We ran r²SCAN+rVV10 on Cccm SrGa2Te4(110) on P-3m1 MgBr2(0001), fit 2 and found that its work per unit area to separate the interface into two free surfaces is 0.112 J m⁻², its minimum distance across the interface d_min is 3.70 Å and its interfacial dipole energy is 0.0661 eV.

We ran r²SCAN+rVV10 on As2Cs2InLi (Ibam) and found that its electron m* (∥ a) is 0.39 m0, its electron mass parallel to the c-axis is 0.55 m0 and its electron effective mass along [010] is 1.6 m0.